DFT results

Y₂Mg₃In (Fmmm) | r2SCAN | EFG V_zz (In) 8.80 ×10²¹ V/m² | EFG asymmetry (In) 0.30 | magnitude of C_Q(In) 164 MHz | highest pure quadrupole resonance frequency of indium 27.2 MHz
C12H20BPSi (P21) | r²SCAN+rVV10 | EFG V_zz (P) -7.53 ×10²¹ V/m² | EFG asymmetry (P) 0.02
Zr₂CrAg (P4/mmm) | MACE-MPA-0 (machine-learned potential) (remark: doubtful: it relaxed to a cell whose proportions differ from the given one's by over 8%) | B_0 91 GPa
YP₅ (P2₁/m) | r2SCAN | vibrational free energy F_vib at T = 50 K 51 meV atom⁻¹ | vibrational free energy F_vib at T = 100 K 49 meV atom⁻¹ | vibrational free energy F_vib at T = 200 K 38 meV atom⁻¹ | vibrational free energy F_vib at T = 298 K 17 meV atom⁻¹ | vibrational free energy F_vib at T = 600 K -84 meV atom⁻¹ | vibrational free energy F_vib at T = 1000 K -276 meV atom⁻¹